Task: estimate the r2SCAN+rVV10 result for Y6Sb2Te3S (C2/m, no. 12).
Answer: permittivity at 633 nm (ε1) 3.5 and permittivity at 633 nm (ε2) 5.4

Task: estimate the r2SCAN meta-GGA result for ScMg3Zn4 (I4/mmm, no. 139).
Answer: permittivity at 633 nm (ε1) -15 and permittivity at 633 nm (ε2) 21

Task: estimate the r2SCAN meta-GGA result for Rh8Sn (I4/mmm).
Answer: permittivity at 633 nm (ε1) -21 and permittivity at 633 nm (ε2) 29

Task: estimate the r2SCAN meta-GGA result for ScTiPd2 (Fm-3m).
Answer: permittivity at 633 nm (ε1) -7.4 and permittivity at 633 nm (ε2) 5.5

Task: estimate the r2SCAN meta-GGA result for CaCuAu11 (C2/m, no. 12).
Answer: permittivity at 633 nm (ε1) -10 and permittivity at 633 nm (ε2) 9.3

Q: What does r2SCAN meta-GGA give for ZrMnIr2 (P4/mmm, no. 123)?
A: The permittivity at 633 nm (ε1) is 16 and the permittivity at 633 nm (ε2) is 25.

Q: What does r2SCAN meta-GGA give for Zr4C2BiSb (P-6m2, no. 187)?
A: The permittivity at 633 nm (ε1) is -2.3 and the permittivity at 633 nm (ε2) is 15.

Task: estimate the r2SCAN meta-GGA result for LaScNi2Si4 (Amm2, no. 38).
Answer: permittivity at 633 nm (ε1) 3.4 and permittivity at 633 nm (ε2) 19

Q: What does r2SCAN meta-GGA give for full-Heusler Co2MnGa?
A: The permittivity at 633 nm (ε1) is 13 and the permittivity at 633 nm (ε2) is 17.

Q: What does r2SCAN meta-GGA give for Ta6RhPd (Pm-3, no. 200)?
A: The permittivity at 633 nm (ε1) is -2.0 and the permittivity at 633 nm (ε2) is 37.

Q: What does r2SCAN meta-GGA give for Sc6PtP2S3 (C2/m, no. 12)?
A: The permittivity at 633 nm (ε1) is 1.4 and the permittivity at 633 nm (ε2) is 6.7.

Q: What does r2SCAN meta-GGA give for YScCu2As4 (P4mm, no. 99)?
A: The permittivity at 633 nm (ε1) is 2.7 and the permittivity at 633 nm (ε2) is 14.